Simulation summary

Compound & Space group & Case & Method & Result \\
\hline
YAlTeO6 & P-31c & Te vacancy, in the growth that favours it most & r2SCAN with HSE06 band edges & formation energy (charge -5, Fermi level at VBM) 26.53 eV; formation energy (charge -6, Fermi level at VBM) 31.62 eV \\
VTiPb2O6 & I4mm & - & r2SCAN+rVV10 & largest site-resolved magnetic moment 0.68 μ_B; μ0M 0.00 T; energy advantage of parallel spin alignment over the best alternative arrangement -13 meV per magnetic atom \\
Ir4YCa & F-43m & (001)-plane biaxial strain: +2% & DFT (PBEsol) & lowest optical phonon frequency at Γ (imaginary shown as negative) 62.51 1/cm \\
ScBaSe2F & P4/mmm & mobile electrons & HSE06 + spin-orbit coupling & S at carrier concentration 1e+18 cm⁻³ and T = 900 K -561 μV K⁻¹; S at carrier concentration 1e+19 cm⁻³ and T = 900 K -364 μV K⁻¹; S at carrier concentration 1e+20 cm⁻³ and T = 900 K -182 μV K⁻¹ \\